First-principles data

Within r²SCAN with HSE06 band edges, an interstitial H atom in YCuW2O8 (space group No. 2) is found to have a zero-phonon line for hole capture in charge state 0 of 1.54 eV, a lattice reorganization energy λ (h⁺ capture, initial q = 0) of 0.67 eV, an average phonon energy for hole capture in charge state 0 of 67 meV, a lower bound on the electron–phonon coupling strength (Huang–Rhys S) for hole capture at defect charge 0 of 10.0, a classical activation energy for non-radiative capture of a hole by the defect with charge 0 of 0.28 eV and a free-to-bound emission peak (radiative hole capture, initial q = 0) of 0.87 eV. CeYN2 (space group No. 166) was studied in HSE, where its maximum absolute local magnetic moment on Ce (atomic-sphere integration) equals 0.85 μ_B. A free-standing 2D crystal of HfZrSeTe3 (space group No. 8) (layer number N = 1) was studied in r²SCAN, where its DOS near EF (about ±0.2 eV) equals 0.134 states/eV per atom. Within r²SCAN, CsRbCu2F8 (space group No. 82) is found to have an energy above hull (E_hull) of 57 meV atom⁻¹, a cohesive energy Ec of 3.50 eV/atom and a D_calc of 4.19 g cm⁻³.